First-principles data

CsCu₄SeS₂ [P4/mmm, tetragonal]; r²SCAN; unit cell volume 156.4 Å³; number of atoms in the cell 8
CuAsO4 [C2/m]; vdW-DF-cx (remark: doubtful: it relaxed to a cell whose proportions differ from the given one's by over 8%); unit cell volume (Z = 2) 132.1 Å³
BeCdO₂ [I4̄2d, tetragonal]; GGA-PBEsol; unit cell volume 166.1 Å³; number of formula units Z 4; volume per atom 10.38 Å³
Sr₂HfSnO₆ [P4/mmm, tetragonal]; r²SCAN; unit cell volume (10 atoms) 136.5 Å³; volume per atom 13.65 Å³